Simulation summary

| Crystal | Symmetry | Method | Remark | Result |
|---|---|---|---|---|
| antiperovskite SnBa3O | - | HSE06 hybrid DFT | - | total magnetic moment 0.00 μB per formula unit |
| SnRhZrLi | F-43m, #216 | r²SCAN+rVV10 | - | net magnetic moment 0.00 μB/formula unit |
| Sr5P2O2 | Pbam, #55 | r²SCAN+rVV10 | - | magnetic moment 0.00 μB per formula unit |
| MgSi2Se5 | C2/m | r²SCAN+rVV10 | - | net moment 0.00 μB/formula unit |
| Tl2HgTe4 | I-42d | r²SCAN+rVV10 | - | magnetic moment per formula unit 0.00 μB |
| BaLaBeO3F | P-6m2 | r²SCAN+rVV10 | - | net moment 0.00 μB/formula unit |
| CuSbTe | C2/m | rev-vdW-DF2 | - | total magnetic moment per formula unit 0.00 μB |
| Al2InN3 | Cmc21, #36 | HSE06 hybrid DFT | - | net magnetic moment 0.00 μB per formula unit |
| TlCl3 | C2/m, #12 | r²SCAN+rVV10 | - | net moment per formula unit 0.00 μB |
| MoSr2BaSe6 | I4/mcm, #140 | r2SCAN meta-GGA | the magnetic order is undecided | magnetic moment 0.00 μB/formula unit |
| Ge3Sb16Se30 | P3m1, #156 | r²SCAN+rVV10 | - | magnetic moment per formula unit 0.00 μB |
| MgPt2Ga2 | Pmmn | r2SCAN meta-GGA | - | total magnetic moment 0.00 μB per formula unit |
| Pt2RhCe | P4/mmm, #123 | r2SCAN meta-GGA | - | total spin moment per formula unit 0.00 μB |
| FeNaSe2 | R3, #146 | r²SCAN+rVV10 | - | total magnetic moment 0.00 μB/formula unit |
| Pb3FeMn2 | Cmmm, #65 | r2SCAN meta-GGA | - | total spin moment 10.04 μB per formula unit |
| WMnBaO6 | P312, #149 | HSE06 hybrid DFT | - | magnetic moment 3.00 μB per formula unit |
| TaInI6 | P-31c, #163 | r²SCAN+rVV10 | - | magnetic moment 0.00 μB/formula unit |
| Au5MnSb | P4/mmm, #123 | HSE06 hybrid DFT | other calculations of this phase find no net moment | magnetic moment 4.65 μB/formula unit |
| GdAsSe | P4/nmm | r2SCAN meta-GGA | - | net magnetic moment 0.00 μB per formula unit |
| Nb4C3S2 | P-3m1 | r²SCAN+rVV10 | - | magnetic moment per formula unit 0.00 μB |
| BaMg3ZnTe5 | P213 | r2SCAN meta-GGA | - | net moment per formula unit 0.00 μB |
| wurtzite CdS | P63mc, #186 | optB86b-vdW | - | magnetic moment per formula unit 0.00 μB |
| WCr6Sr4O16 | C2, #5 | PBE+U | - | net magnetic moment 0.00 μB per formula unit |
| CoB2O3F2 | Cmc21, #36 | r²SCAN+U+rVV10 | - | total magnetic moment 0.00 μB per formula unit |
| Zr3Rb2Se5 | P-3m1, #164 | r²SCAN+rVV10 | - | total magnetic moment per formula unit 0.00 μB |
| CuHo2BaO5 | Pnma, #62 | PBE0 | in its own antiferromagnetic order; 4f moments left out | total spin moment per formula unit 0.00 μB |
| BiSc4SbN | Cmcm, #63 | r2SCAN meta-GGA | - | magnetic moment 1.55 μB/formula unit |
| NpCuTe2 | P21/c | HSE06 hybrid DFT | - | net magnetic moment 4.0 μB per formula unit |
| NiAsO4 | I41md | HSE06 hybrid DFT | - | net magnetic moment 1.00 μB per formula unit |
| ZrRuFeAl | F-43m | r2SCAN meta-GGA | another spin order may be lower | magnetic moment per formula unit 0.90 μB |
| Mn3Al2Si3O12 | Ia-3d | r²SCAN+U | the magnetic order is undecided | magnetic moment 0.00 μB/formula unit |
| Ni2Fe | I4/mmm, #139 | DFT (PBE) | - | total magnetic moment 3.74 μB/formula unit |